Crystal & Space group & Method & Result \\
\hline
Y$_{3}$N$_{2}$ & P$\bar{3}$m1 & DFT (LDA) & cell volume V (5 atoms) 87.30 Å³ \\
NaSc6N2 & P-3m1 & DFT-r2SCAN & cell volume V 176.8 Å³; number of formula units Z 1 \\
LiSc$_{2}$O$_{3}$ & Cmmm & r2SCAN+rVV10 & cell volume V 242.4 Å³; number of atoms in the cell 24 \\
Si$_{3}$Te$_{4}$ & R$\bar{3}$m & rVV10 & cell volume V (hexagonal axes, 21 atoms) 569.5 Å³ \\
Zr$_{2}$Ti$_{3}$WC$_{6}$ & P4/mmm & GAM & cell volume V (12 atoms) 132.3 Å³ \\
K$_{2}$Au & I4/mcm & DFT-PBE & cell volume V (Z = 4) 502.9 Å³; volume per atom 41.91 Å³ \\
BaCO3 & Pnma & DFT (LDA) & cell volume V 286.6 Å³; number of atoms in the cell 20 \\
ordered CuInTe$_{0.5}$S$_{1.5}$ & C2 & DFT-r2SCAN & cell volume V 371.8 Å³; number of atoms in the cell 16 \\
Zr5Rh & Cmmm & DFT-r2SCAN & cell volume V 255.1 Å³; number of formula units Z 2 \\
Y4S & R-3m & optB88-vdW & cell volume V (hexagonal axes, Z = 3) 427.0 Å³ \\
Y$_{8}$Si$_{3}$Ge$_{5}$O$_{28}$ & P1 & SevenNet-0+D3(BJ) (machine-learned potential) & cell volume V 567.5 Å³; number of formula units Z 1 \\
beta-FeSi$_{2}$ & - & CHGNet 0.3.0+D3(BJ) (machine-learned potential) & cell volume V (48 atoms) 577.0 Å³ \\